First-principles data

Within r²SCAN, Ac2ScGaO6 (Fm-3m) is found to have an effective mass of electrons of 0.48 m_0.